Computed values

Crystal & Functional & Volume change on forming from the elements [%] & Heat of formation [eV/atom] & Energy above competing phases [eV/atom] \\
\hline
Cu$_{5}$Sn$_{4}$:Pb (4 Pb_Sn per 12 Sn sites) & DFT (r2SCAN) & -5.43 & 0.0238 & 0.0545 \\